| Crystal | Space group | Functional | Result |
|---|---|---|---|
| Rb2UNbO6 | Fm-3m, cubic | r2SCAN+U shifted to the HSE06 gap | refractive index in the long-wavelength limit 2.13; high-frequency dielectric constant 4.55; index of refraction at 589 nm 2.20; reciprocal dispersive power 22; photon energy hν at the 1 per micron onset of direct absorption 4.46 eV; theoretical absorption threshold measured from the band-gap energy 0.90 eV |
| CuMg2InSe4 | I-42m, tetragonal | r²SCAN | bulk elastic modulus 55 GPa |
| Hf2Al3Si2 | C2/m, monoclinic | r²SCAN | shear modulus of elasticity 65.6 GPa; Young's modulus (Y) 169 GPa; Poisson ratio 0.29; mass density 7.18 g/cm^3; bulk modulus (K) 130 GPa; elastic anisotropy (universal index) 0.66 |
| Sr2MnTaO6 | P21/c, monoclinic | r2SCAN+U | Sr RMS displacement per axis at 0 K 0.041 Å; Mn RMS displacement per axis at 0 K 0.036 Å; Ta RMS displacement per axis at 0 K 0.026 Å; O RMS displacement per axis at 0 K 0.059 Å |